Simulation summary

| Compound | Symmetry | Functional | Remark | Result |
|---|---|---|---|---|
| NaUBr$_4$ | C2/m, monoclinic | HSE | - | theoretical layer band gap 2.23 eV |
| C$_9$H$_{10}$NO$_9$Tb | P$\bar{1}$, triclinic | r²SCAN+rVV10 | 4f levels left out | theoretical layer band gap 3.16 eV; theoretical layer least direct gap 3.17 eV |